DFT results

Task: estimate the PET-MAD-S 1.6 (machine-learned potential) result for rhombohedral Al$_{7}$PAs$_{6}$ [R3m].
Answer: unit cell volume (hexagonal axes) 947.7 Å³ and number of formula units Z 3

Q: What does rev-vdW-DF2 give for Hf3S5Se [R3]?
A: The cell volume V (hexagonal axes, 27 atoms) is 607.6 Å³.

Q: What does r²SCAN+rVV10 give for monoclinic V$_{2}$Cs$_{4}$S$_{7}$ [C2/m]?
A: The unit-cell volume (26 atoms) is 855.7 Å³.

Q: What does r²SCAN+D3(BJ) give for orthorhombic SbNO$_{2}$H$_{6}$ [Cmmm] (remark: doubtful)?
A: The cell volume V (20 atoms) is 204.0 Å³.

Q: What does GGA-PBE give for rock-salt ZrC [Fm-3m]?
A: The volume of the conventional unit cell (8 atoms) is 104.0 Å³.

Q: What does r²SCAN give for orthorhombic BaB$_{2}$C$_{6}$ [Fmm2]?
A: The cell volume (36 atoms) is 483.8 Å³ and the volume per atom is 13.44 Å³.

Q: What does r²SCAN+rVV10 give for PdCu2 [I4/mmm]?
A: The cell volume (Z = 2) is 75.23 Å³.

Task: estimate the r²SCAN result for tetragonal MgSb$_{2}$O$_{4}$ [P4$_{2}$/mbc].
Answer: unit cell volume 430.9 Å³ and number of atoms in the cell 28

Q: What does r²SCAN give for rhombohedral TlYTe$_{2}$ [R$\bar{3}$m]?
A: The cell volume V (hexagonal axes) is 419.5 Å³ and the number of atoms in the cell is 12.

Q: What does PET-MAD-S 1.6 (machine-learned potential) give for monoclinic WO$_{3}$ [P2$_{1}$/c]?
A: The volume of the unit cell (32 atoms) is 434.7 Å³ and the volume per atom is 13.58 Å³.

Task: estimate the SevenNet-l3i5 (machine-learned potential) result for L12 Pd3Au [Pm-3m].
Answer: unit cell volume 64.23 Å³ and number of formula units Z 1

Q: What does GGA-PBEsol give for orthorhombic Zn$_{4}$CdSSe$_{4}$ [Imm2]?
A: The cell volume V (20 atoms) is 456.2 Å³.

Q: What does r²SCAN give for VFeO$_{4}$-II (remark: not the ground state)?
A: The cell volume (24 atoms) is 284.4 Å³.

Task: estimate the r²SCAN+rVV10 result for monoclinic Al$_{2}$Si$_{2}$TeS [P2/m].
Answer: cell volume (12 atoms) 292.8 Å³

Q: What does GGA-PBE give for ReB [P-6m2]?
A: The volume of the conventional unit cell is 21.38 Å³ and the number of atoms in the cell is 2.

Task: estimate the r²SCAN+D3(BJ)-ATM result for triclinic Nb$_{3}$Te$_{2}$Se$_{4}$ [P1].
Answer: unit cell volume (Z = 1) 218.0 Å³

Task: estimate the r²SCAN result for rhombohedral Ir$_{9}$La$_{2}$Ca [R$\bar{3}$m].
Answer: unit cell volume (hexagonal axes) 659.2 Å³ and number of formula units Z 3

Task: estimate the GGA-PBEsol result for tetragonal In$_{2}$PAs [P$\bar{4}$m2].
Answer: unit cell volume 106.9 Å³ and number of formula units Z 1

Q: What does rev-vdW-DF2 give for CaBi2S4 [R-3m]?
A: The cell volume V (hexagonal axes) is 531.6 Å³ and the number of atoms in the cell is 21.

Q: What does GGA-PBE give for BaF2 [P4/nmm]?
A: The unit cell volume (6 atoms) is 112.9 Å³.

Q: What does r²SCAN give for tetragonal V$_{2}$Nb$_{3}$Ge [P4$_{2}$/mmc]?
A: The unit cell volume is 385.7 Å³ and the number of atoms in the cell is 24.

Task: estimate the r²SCAN result for Cu2CdSnS2Te2 [Fmm2].
Answer: unit cell volume 814.9 Å³ and number of formula units Z 4

Q: What does PET-MAD-S 1.6 (machine-learned potential) give for K4Cl3Br [Pmmm]?
A: The unit cell volume is 223.9 Å³, the number of atoms in the cell is 8 and the volume per atom is 27.99 Å³.

Task: estimate the r²SCAN result for triclinic NiCdMg$_{3}$Ca$_{2}$S$_{7}$ [P1].
Answer: unit-cell volume 267.5 Å³, number of formula units Z 1 and volume per atom 19.11 Å³